We ran r²SCAN+rVV10 on C₁₄H₂₈Eu₂N₄O₂₄ (No. 2) and found that its elastic constant C11 is 34.6 GPa, its elastic constant C12 is 13.1 GPa, its elastic constant C13 is 16.3 GPa, its elastic constant C22 is 33.2 GPa, its elastic constant C23 is 28.2 GPa and its elastic constant C33 is 61.1 GPa. When Ni₂Ge(001) [Pnma]/MoO₂(101) [P4₂/mnm] is calculated with r²SCAN+rVV10, the interface separation energy is 2.38 J/m^2 and the shortest nearest-neighbor distance across the interface is 1.83 Å. When Ga₂Co₃Ge (No. 65) is calculated with PBEsol+DMFT at 600 K with a fixed double counting, the magnetic-ion PDOS normalized to the total DOS at the poorer DMFT gap edge (0 when the gap is absent or determined by a wide band) is 0.00 %. When ZnAu₅Sr (No. 119) (under 10 GPa) is calculated with r²SCAN (remark: doubtful), the electronic density of states near the Fermi level (within about 0.2 eV) is 0.375 states/eV per atom. We ran r²SCAN+SOC on Rh₂NiCo (No. 123) and found that its orbital magnetic moment of cobalt with spins along c is 0.072 μB, its orbital magnetic moment of nickel with spins along c is 0.047 μB and its orbital moment of Co for a-axis magnetisation is 0.074 μB. We ran r²SCAN on Al₄PdIr₃ (No. 123) and found that its width of the hyperbolic region is 0.00 eV and its mean imaginary part of the interband dielectric function from 800 to 2500 nm is 33. We ran r²SCAN+U+rVV10 on C₂H₁₄Mn₂N₂O₁₀P₂ (No. 1) and found that its 2p-projected electron count per N site in the occupied bands is 3.8, its mean energy of the filled nitrogen 2p states measured from the valence band edge is -8.16 eV, its 1s-projected electron count per H site in the occupied bands is 0.5, its mean energy of the filled hydrogen 1s states measured from the valence band edge is -7.55 eV, its 3d-projected electron count per Mn site in the occupied bands is 5.2 and its mean energy of the filled manganese 3d states measured from the valence band edge is -2.03 eV. We ran r²SCAN+rVV10 on PbRbSb (No. 62) and found that its cell volume per atom is 38.4 Å^3/atom.